First-principles data

Formula, Symmetry, Theory, Result
sodium lithium aluminum telluride (NaLiAl₂Te₄), I4̄, r2SCAN+rVV10, rms vibrational amplitude of sodium along a single axis at T = 298 K 0.227 Å; rms vibrational amplitude of lithium along a single axis at T = 298 K 0.197 Å; rms vibrational amplitude of aluminum along a single axis at T = 298 K 0.139 Å; rms vibrational amplitude of tellurium along a single axis at T = 298 K 0.155 Å
cobalt vanadium oxide (CoVO₄), C2/m, r2SCAN+U, rms vibrational amplitude of cobalt along a single axis at T = 298 K 0.051 Å; rms vibrational amplitude of vanadium along a single axis at T = 298 K 0.056 Å; rms vibrational amplitude of oxygen along a single axis at T = 298 K 0.074 Å
InPO₄, Pnma, r2SCAN, rms vibrational amplitude of indium along a single axis at T = 298 K 0.078 Å; rms vibrational amplitude of phosphorus along a single axis at T = 298 K 0.067 Å; rms vibrational amplitude of oxygen along a single axis at T = 298 K 0.090 Å
PdCr2O6, Pnnm, r2SCAN+U, rms vibrational amplitude of palladium along a single axis at T = 298 K 0.051 Å; rms vibrational amplitude of chromium along a single axis at T = 298 K 0.056 Å; rms vibrational amplitude of oxygen along a single axis at T = 298 K 0.068 Å